We ran PBEsol+DMFT on YCo2B2C [I4/mmm] and found that its largest persistent d-electron local moment in the paramagnet is 0.266 Bohr magnetons, its maximum instantaneous local moment of a d shell is 1.443 Bohr magnetons and its quasiparticle mass enhancement is 1.422. When Cu2Sb-type MnAlGe [P4/nmm] (+1% uniaxial strain along [100]) is calculated with PBEsol+DMFT, the largest persistent d-electron local moment in the paramagnet is 1.795 Bohr magnetons and the maximum instantaneous local moment of a d shell is 2.485 Bohr magnetons. When FeIr3Ga2 [P4/mmm] (+2% biaxial strain parallel to (110), zero out-of-plane strain) is calculated with PBEsol+DMFT, the largest persistent d-electron local moment in the paramagnet is 2.915 Bohr magnetons and the maximum instantaneous local moment of a d shell is 3.055 Bohr magnetons. When FeZn2Al6 [P-62m] (+0.5% (0001) biaxial strain) is calculated with PBEsol+DMFT, the largest persistent d-electron local moment in the paramagnet is 0.168 Bohr magnetons, the maximum instantaneous local moment of a d shell is 1.615 Bohr magnetons and the quasiparticle mass enhancement is 1.095. We ran PBEsol+DMFT on VMo2CrN4 [P3m1] and found that its largest persistent d-electron local moment in the paramagnet is 0.635 Bohr magnetons and its maximum instantaneous local moment of a d shell is 1.987 Bohr magnetons. We ran PBEsol+DMFT on NbIrCuAl [P-43m] and found that its largest persistent d-electron local moment in the paramagnet is 0.055 Bohr magnetons, its maximum instantaneous local moment of a d shell is 1.718 Bohr magnetons and its quasiparticle mass enhancement is 1.060. When a neutral Co vacancy in Ir2CoAl3 [P4/mmm] (24-atom cell) is calculated with PBEsol+DMFT, the largest persistent d-electron local moment in the paramagnet is 0.263 Bohr magnetons and the maximum instantaneous local moment of a d shell is 1.357 Bohr magnetons. We ran PBEsol+DMFT on Co2Ni2Cu3 [Imm2] (uniaxial strain ε = -1% along [001]) and found that its largest persistent d-electron local moment in the paramagnet is 1.299 Bohr magnetons, its maximum instantaneous local moment of a d shell is 1.723 Bohr magnetons and its quasiparticle mass enhancement is 3.373. When MoWGe2Si2 [Cmmm] is calculated with PBEsol+DMFT, the largest persistent d-electron local moment in the paramagnet is 0.000 Bohr magnetons, the maximum instantaneous local moment of a d shell is 1.686 Bohr magnetons and the quasiparticle mass enhancement is 1.033. When CuCrO2 [Cmcm] (+3% uniaxial strain along [100], other dimensions held) is calculated with PBEsol+DMFT, the largest persistent d-electron local moment in the paramagnet is 2.910 Bohr magnetons and the maximum instantaneous local moment of a d shell is 3.055 Bohr magnetons. We ran PBEsol+DMFT on IrRh2Ga3 [P4/mmm] and found that its largest persistent d-electron local moment in the paramagnet is 0.057 Bohr magnetons, its maximum instantaneous local moment of a d shell is 1.166 Bohr magnetons and its quasiparticle mass enhancement is 1.072. When ScTiNbAu [P4mm] is calculated with PBEsol+DMFT, the largest persistent d-electron local moment in the paramagnet is 0.212 Bohr magnetons, the maximum instantaneous local moment of a d shell is 1.796 Bohr magnetons and the quasiparticle mass enhancement is 1.138. When NbSn2S3Se3 [R3] (at 4 GPa) is calculated with PBEsol+DMFT, the largest persistent d-electron local moment in the paramagnet is 0.133 Bohr magnetons, the maximum instantaneous local moment of a d shell is 1.675 Bohr magnetons and the quasiparticle mass enhancement is 1.073. When Co2S [Cmcm] (at 2 GPa) is calculated with PBEsol+DMFT, the largest persistent d-electron local moment in the paramagnet is 0.311 Bohr magnetons, the maximum instantaneous local moment of a d shell is 1.496 Bohr magnetons and the quasiparticle mass enhancement is 1.628.